First-principles data

Formula & Space group & Method & Volume of the unit cell (Z = 2) [Å³] \\
\hline
InGaSe3 & P63/mmc & DFT-PBEsol & 246.6 \\